Computed values

La6RhAg5 in #65 was studied in r²SCAN, where its La 5d orbital occupancy per atom equals 2.3, its E_F-referenced center of mass of the occupied La 5d partial DOS equals -1.79 eV, its La 4f orbital occupancy per atom equals 0.2, its E_F-referenced center of mass of the occupied La 4f partial DOS equals -1.61 eV, its Rh 4d orbital occupancy per atom equals 8.3 and its E_F-referenced center of mass of the occupied Rh 4d partial DOS equals -2.34 eV.

Within HSE06, TiSn in #194 (fixed TiGe cell) is found to have a lowest optical phonon frequency at Γ (imaginary shown as negative) of 164.3 1/cm.

Within r²SCAN, Cs2AlF6 in #225 is found to have a magnetic moment per atom of 0.11 μB per atom.

Within r2SCAN+rVV10, C11H10F2O2 in #2 is found to have a shear modulus μ of 4.5 GPa, a Young modulus of 11.9 GPa, a Poisson's ratio σ of 0.34, a mass density of 1.52 g/cm^3, a bulk modulus of elasticity of 10.6 GPa and an A_U of 3.1.

Within optB86b-vdW, rock-salt NaF in #225 is found to have a G (polycrystalline average) of 32.8 GPa, a Young's modulus of a randomly oriented polycrystal of 80.2 GPa, an isotropic Poisson's ratio of 0.222, a stiffness matrix element C11 of 106 GPa, a stiffness matrix element C12 of 19.3 GPa and a stiffness matrix element C13 of 19.3 GPa. Measurements on it find a shear modulus of 31 GPa (rocksalt), a Young's modulus of 77 GPa (polycrystal, 298 K), a Poisson's ratio of 0.236 (NaCl structure, polycrystal, 298 K, Voigt-Reuss-Hill average of single-crystal constants, from single-crystal elastic constants), a C11 of 97 GPa (cubic, single crystal, 298 K) and a C12 of 24.4 GPa (single crystal, 298 K).

Within r2SCAN+rVV10, A15 Nb3Au(100) on an orthorhombic P2O5(100) substrate (remark: this method failed a lab check: work of separation) is found to have an interfacial work of separation of 0.40 J/m2.

AcCo4O8 in #12 was studied in r2SCAN+U, where its electric field gradient (EFG) V_zz at actinium nuclei equals -73.6 ×10²¹ V/m² and its asymmetry parameter of the electric field gradient at Ac equals 0.17.

Within r2SCAN+rVV10, C21H14O5 in #2 is found to have an electron DOS effective mass of 2.9 m_0, a CB effective density of states at 300 K of 1.2e+20 cm⁻³, a ΔE to next CB of 0.29 eV, a hole effective mass m_h* of 5.7 m_0, a hole DOS mass m_dh of 5.4 m_0 and a valence band effective density of states N_v at 300 K of 3.1e+20 cm⁻³.

C2N2O6S2 in #15 (under an applied pressure of 1.5 GPa) was studied in r2SCAN+D3(BJ) (remark: without LO-TO splitting), where its maximum zone-center phonon frequency (no LO-TO splitting) equals 1724 1/cm.

Within r2SCAN+rVV10, Cs2La2CeS6 in #12 (at T = 600 K) is found to have a median group velocity of heat-carrying phonons along the direction of lowest thermal conductivity of 1.2 km/s and a median phonon lifetime (heat-carrying modes, minimum-κ direction) of 5.2 ps.

Nb2VFe3 in R-3m was studied in r²SCAN, where its C11 equals 329 GPa, its C12 equals 136 GPa, its C13 equals 111 GPa, its C33 equals 329 GPa, its C44 equals 60.8 GPa and its C14 equals 4.1 GPa.

Rh(111) deposited on SrHfO3(001) (orthorhombic perovskite structure) was studied in r2SCAN+rVV10 with HSE06 band edges, where its n-type barrier height equals 2.30 eV.

Within optB88-vdW, SrPbTe2 in #123 is found to have a V/N of 36.4 Å³/atom.

Within HSE06, Rb2Al2PbSn in #99 (remark: doubtful: it includes the strain energy of another functional's geometry) is found to have a formation enthalpy of -0.14 eV per atom.

Within r²SCAN, Sr3Sn4 in Cmcm is found to have a Sn–Sn nearest-neighbor distance of 2.92 angstrom and a shortest Sr–Sn bond length of 3.38 angstrom.

SrSmNiO4 in #107 was studied in r²SCAN (remark: 4f moments left out; the magnetic order is undecided), where its energy of the lowest non-ferromagnetic order relative to the ferromagnetic state equals -4 meV per magnetic atom.